{"formula": "rhombohedral BaTiO₃", "case": "under uniaxial strain of +3% in the [0001] direction", "experiment": "unstrained BaTiO3 (phase not stated): electron mass = 10 m_e (smallest effective mass, slightly oxygen-deficient)", "xc": "LDA", "average electron effective mass [m_e]": 1.00}